Q: What does SevenNet-l3i5 (machine-learned potential) give for Sr<sub>2</sub>NbTiO<sub>6</sub> (P4/mmm)?
A: The volume of the unit cell is 130.0 Å³ and the number of atoms in the cell is 10.

Q: What does PET-OMat-S (machine-learned potential) give for Ni3Cu3In2 (R-3m)?
A: The volume of the unit cell (hexagonal axes, Z = 3) is 326.2 Å³.